Simulation summary

* InSe3 (P1, no. 1): DFT (r2SCAN) (remark: signs depend on the cell's orientation) second-harmonic coefficient (d23) -18.8 pm/V, second-harmonic coefficient (d14) 18.1 pm/V, second-harmonic coefficient (d31) 7.57 pm/V, second-harmonic coefficient (d32) -0.17 pm/V
* CaIn2SnO6 (R3): DFT (r2SCAN) (remark: signs depend on the cell's orientation) second-harmonic coefficient (d33) -1.41 pm/V, second-harmonic coefficient (d11) 1.14 pm/V, second-harmonic coefficient (d31) -0.64 pm/V, second-harmonic coefficient (d22) 0.26 pm/V
* Ag2MgSiSe4 (I-42m, no. 121): DFT (r2SCAN) (remark: signs depend on the cell's orientation) second-harmonic coefficient (d14) -9.82 pm/V
* Al2CO (Pna21): DFT (r2SCAN) (remark: signs depend on the cell's orientation) second-harmonic coefficient (d33) -3.04 pm/V, second-harmonic coefficient (d31) -0.95 pm/V, second-harmonic coefficient (d32) 0.22 pm/V
* In2AlAs3 (I-4m2, no. 119): DFT (r2SCAN) (remark: signs depend on the cell's orientation) second-harmonic coefficient (d31) 82.8 pm/V
* Li7SbO6 (R3, no. 146): DFT (r2SCAN) (remark: signs depend on the cell's orientation) second-harmonic coefficient (d33) 0.60 pm/V, second-harmonic coefficient (d22) -0.36 pm/V, second-harmonic coefficient (d31) 0.14 pm/V, second-harmonic coefficient (d11) 0.12 pm/V
* Pb2Sb2O7 (Ima2, no. 46): DFT (r2SCAN) (remark: signs depend on the cell's orientation) second-harmonic coefficient (d32) -1.52 pm/V, second-harmonic coefficient (d31) 1.28 pm/V, second-harmonic coefficient (d33) 0.95 pm/V